First-principles data

Formula & Symmetry & Theory & Result & experiment \\
\hline
bismuth tungsten oxide (Bi$_2$WO$_6$) & Aea2 & r2SCAN & refractive index for polarisation parallel to the a-axis 2.392; refractive index n$_b$ (E ∥ b) 2.396; n (E ∥ c) 2.349 & - \\
Ti$_2$Pt$_2$AlSb & I-42d & r2SCAN & refractive index n$_⊥$ for polarisation normal to c 4.269; n (E ∥ c) 4.280 & - \\
TeO2 & Ima2 & r2SCAN & refractive index for polarisation parallel to the a-axis 2.273; refractive index n$_b$ (E ∥ b) 2.157; n (E ∥ c) 1.899 & TeO2 (P41212): refractive index = 2.26 (in the basal plane); TeO2 (paratellurite, P41212): refractive index = 2.3373 (at 1152 nm, along c, 298 K) \\
Zn$_2$SnS$_4$ & I-42m & r2SCAN & refractive index n$_⊥$ for polarisation normal to c 2.358; n (E ∥ c) 2.420 & - \\
BaAg$_2$SiSe$_2$S$_2$ & C2 & r2SCAN & refractive index for light polarized at θ = 63° from z and φ = 0° from x 2.368; refractive index for light polarized at θ = 27° from z and φ = 180° from x 2.514; refractive index n$_b$ (E ∥ b) 2.570 & - \\
ScAlTe$_3$ & Ama2 & r2SCAN and r2SCAN+rVV10 & refractive index for polarisation parallel to the a-axis 2.963; refractive index n$_b$ (E ∥ b) 2.380; n (E ∥ c) 2.959 & - \\
Na$_3$Sr$_3$GaP$_4$ & P6$_3$mc & r2SCAN and r2SCAN+rVV10 & refractive index n$_⊥$ for polarisation normal to c 2.539; n (E ∥ c) 2.649 & - \\
GaSb$_3$(PO$_4$)$_6$ & R3 & r2SCAN & refractive index n$_⊥$ for polarisation normal to c 1.671; n (E ∥ c) 1.665 & - \\